RbAg₃S₂ (C2/m, no. 12) | r²SCAN | electron effective mass m*: 0.27 m_e
CeCr₃(BO₃)₄ (R32, no. 155) | r2SCAN+U | magnetic moment at the Ce site: 0.96 μB | magnetic moment at the Cr site: 2.43 μB
Pt₂AuIn (P4/mmm, no. 123) | r²SCAN | density of states within about 0.2 eV of the Fermi energy: 0.175 states/eV per atom | Fermi-surface average of vF: 5.494 10⁵ m/s
C₁₀H₈N₂S₂ (C222₁, no. 20) | r2SCAN+rVV10 | energy separation ΔE to the next valence band: 0.00 eV
SrIn₃Ga (I4mm, no. 107) | r²SCAN | real part of the dielectric function at 633 nm: -0.66 | imaginary part of the dielectric function at 633 nm: 29
ZnAl₂S₄ (Fd3̄m, no. 227), Al_Zn | HSE06 | (+1/0) donor level above the valence band: 3.37 eV | donor ionization energy (+1/0): 0.06 eV
Rb2CdO2 (I4/mmm) | PET-OMat-S (machine-learned potential) | single-crystal elastic constant C44: 9.24 GPa | Poisson's ratio (Hill): 0.290 | polycrystalline longitudinal sound velocity: 3.096 km s⁻¹ | transverse acoustic velocity vT in polycrystalline form: 1.685 km s⁻¹ | Debye characteristic temperature from elastic data: 189.2 K
C₈H₁₀O₄ (P1̄, no. 2) | r2SCAN+rVV10 | mean Bader atomic volume of carbon: 8.9 Å³ | mean Bader atomic volume of hydrogen: 5.8 Å³ | mean Bader atomic volume of oxygen: 15.3 Å³
Tb₃CuSiS₇ (P6₃, no. 173), at T = 600 K | r²SCAN | median phonon MFP for thermal transport: 20 nm | median vg (heat carriers): 2.4 km s⁻¹ | thermal-conductivity-weighted median phonon lifetime: 8.0 ps
WIr on GaP(001) | r²SCAN | interfacial energy γ: 1.14 J m-2
CaLa31O32Se8S16 (Pmm2) | r²SCAN | mass density: 5.52 g/cm3 | E_hull (compound itself excluded from the hull): 19 meV/atom | E_coh per atom: 6.32 eV per atom
Ti₃Se₄ (C2/m, no. 12), v_Se (q = 0), Wyckoff 4i, x = 0.37, y = 0, z = 0.03, selenium-rich growth | r²SCAN | energy of formation with atoms fixed at their unrelaxed positions: 4.02 eV
MgRh2Sn2 (P4/mbm) | r²SCAN | EFG tensor eigenvalue Vzz for Sn: 6.81 ×10²¹ V/m² | (Vxx − Vyy)/Vzz at the Sn site: 0.62
NbSiO4 (I41/amd), at 600 K | r²SCAN | wavenumber below which modes carry 50% of the heat in a polycrystal with 100 nm grains: 126 cm^-1 | wavenumber below which modes carry 90% of the heat in a polycrystal with 100 nm grains: 334 cm^-1
chalcopyrite CdSiAs₂, As_Cd, under the most favorable growth conditions for the defect | r2SCAN with HSE06 band edges | defect formation energy at mid-gap: 1.61 eV
Y₂Ga₅Al (I4/mmm, no. 139) | r²SCAN | 11 component of the elastic stiffness tensor in Voigt notation: 132 GPa | 12 component of the elastic stiffness tensor in Voigt notation: 43.3 GPa | 13 component of the elastic stiffness tensor in Voigt notation: 41.9 GPa | 33 component of the elastic stiffness tensor in Voigt notation: 143 GPa | 44 component of the elastic stiffness tensor in Voigt notation: 46.7 GPa | 66 component of the elastic stiffness tensor in Voigt notation: 47.7 GPa
Sr₂AuGe₃ (P6/mmm, no. 191) | r²SCAN | G-modulus: 38 GPa | Young's modulus (Y): 93 GPa
Y₂GeBr₂ (R3̄m, no. 166) | r2SCAN+rVV10 | formation energy per atom: -1.7 eV per atom
rutile MoO2 (P42/mnm) | GGA-PBEsol (remark: doubtful) | largest atomic spin magnetic moment: 1.194 μB
La₂ZrS₅ (Pnma, no. 62) | r²SCAN | low-frequency dielectric constant: 21
FeAl (P4/mmm), elements: metals | r²SCAN | formation energy of the most stable exchange antisite pair: 1.08 eV
CdMnSe₂ (Pmm2, no. 25) | r2SCAN+rVV10 (remark: not the ground state) | harmonic average of the effective mass of holes over crystal directions: 0.239 m_e | largest atomic spin magnetic moment: 4.510 μB
Mg₃ZnSi₂O₈ (P3̄m1, no. 164) | SCAN+rVV10 (remark: doubtful: it includes the strain energy of another functional's geometry) | formation energy per atom: -2.9 eV per atom
Mn₂CrSi (Fm3̄m, no. 225) | r2SCAN + SOC | orbital moment per Mn atom (M ∥ a): 0.014 μB | orbital moment per Cr atom (M ∥ a): -0.018 μB
ScNiZn₂ (F4̄3m, no. 216) | r²SCAN | bare plasma frequency ωpl: 5.29 eV | Fermi-surface rms average of vF: 5.16 ×10⁵ m/s | interconnect figure of merit ρλ: 9.50 ×10⁻¹⁶ Ω m²
CaScPd2Ga2 (P-3m1) | r²SCAN | EFG tensor eigenvalue Vzz for Ca: -1.99 ×10²¹ V/m² | (Vxx − Vyy)/Vzz at the Ca site: 0.00 | magnitude of the Ca quadrupole coupling constant: 1.97 MHz | highest nuclear quadrupole resonance frequency of calcium: 0.422 MHz | EFG tensor eigenvalue Vzz for Sc: 0.36 ×10²¹ V/m² | (Vxx − Vyy)/Vzz at the Sc site: 0.00
B₂AsP (P4̄m2, no. 115), Si_B | HSE06 (remark: further charges may be stable) | (+1/0) donor level above the valence band: 1.73 eV | donor ionization energy (+1/0): 0.08 eV
half-Heusler LiAlSi | r²SCAN | m*_DOS (electrons): 0.65 m_e | effective density of states at the conduction band edge at room temperature: 1.3e+19 cm^-3 | energy difference between the first and second conduction bands: 0.80 eV | hole effective mass: 0.25 m_e | valence-band density-of-states effective mass: 1.1 m_e | effective density of states for holes at room temperature: 2.9e+19 cm^-3
L12 Pt3Ag (Pm-3m), Mo substituting for Pt, 1 in 24 | optB88-vdW | density of states within about 0.4 eV of the Fermi energy: 0.807 states/eV per atom
Sr₂AuAl₇ (P4̄m2, no. 115) | MACE-MPA-0 (machine-learned potential) | lowest ω_opt(Γ) (< 0 if imaginary): 26.98 cm^-1
KZnAs (P6₃/mmc, no. 194) | QSGW with the vertex | Eg (QSGW with vertex corrections): 1.64 eV | vertex-corrected QSGW direct band gap: 1.64 eV
AuGe₁₃Si₁₇P (P1, no. 1) | HSE06 | calculated band gap with SOC: 0.00 eV